Computed values

Q: What does HSE06 + spin-orbit coupling give for free holes in trigonal GaBaGeH (space group P3m1)?
A: The Seebeck coefficient at 300 K and a carrier concentration of 1e+18 cm⁻³ is 348 μV K⁻¹, the Seebeck coefficient at 300 K and a carrier concentration of 1e+19 cm⁻³ is 186 μV K⁻¹, the Seebeck coefficient at 300 K and a carrier concentration of 1e+20 cm⁻³ is 88 μV K⁻¹ and the Seebeck coefficient at 300 K and a carrier concentration of 1e+21 cm⁻³ is 39 μV K⁻¹.